Simulation summary

| compound | space group | method | result |
|---|---|---|---|
| orthorhombic dicalcium cuprate (Ca₂CuO₃) | Immm | r²SCAN | elastic compliance S11 at 0 K 5.62 1/TPa; elastic compliance S22 at 0 K 4.63 1/TPa; elastic compliance S33 at 0 K 4.88 1/TPa; elastic compliance S12 at 0 K -0.38 1/TPa; elastic compliance S13 at 0 K -0.84 1/TPa; elastic compliance S23 at 0 K -2.05 1/TPa |
| tetragonal YAu₂Si₂ | I4/mmm | r²SCAN | combined compliance S11 + S12 (0 K) 6.91 1/TPa; elastic compliance S13 at 0 K -3.59 1/TPa; elastic compliance S33 at 0 K 8.68 1/TPa |
| triple perovskite barium nickel niobate | - | r2SCAN+U | combined compliance S11 + S12 (0 K) 3.27 1/TPa; elastic compliance S13 at 0 K -0.96 1/TPa; elastic compliance S33 at 0 K 4.17 1/TPa |
| tetragonal CuAl₂AsSe₂ | I-4m2 | r²SCAN | combined compliance S11 + S12 (0 K) 10.0 1/TPa; elastic compliance S13 at 0 K -5.59 1/TPa; elastic compliance S33 at 0 K 16.3 1/TPa |
| tetragonal Cu₃AsSe₄ | I-42m | r²SCAN | combined compliance S11 + S12 (0 K) 13.8 1/TPa; elastic compliance S13 at 0 K -8.91 1/TPa; elastic compliance S33 at 0 K 23.1 1/TPa |
| orthorhombic chromium vanadate | - | r2SCAN+U | elastic compliance S11 at 0 K 5.19 1/TPa; elastic compliance S22 at 0 K 8.68 1/TPa; elastic compliance S33 at 0 K 7.18 1/TPa; elastic compliance S12 at 0 K -2.61 1/TPa; elastic compliance S13 at 0 K -1.66 1/TPa; elastic compliance S23 at 0 K -1.32 1/TPa |
| SrIn2O4 | Pnma | r²SCAN | elastic compliance S11 at 0 K 5.70 1/TPa; elastic compliance S22 at 0 K 4.42 1/TPa; elastic compliance S33 at 0 K 5.44 1/TPa; elastic compliance S12 at 0 K -1.01 1/TPa; elastic compliance S13 at 0 K -1.81 1/TPa; elastic compliance S23 at 0 K -1.43 1/TPa |
| 2H-cuprous ferrite | P6₃/mmc | r2SCAN+U | combined compliance S11 + S12 (0 K) 4.20 1/TPa; elastic compliance S13 at 0 K -1.08 1/TPa; elastic compliance S33 at 0 K 2.75 1/TPa |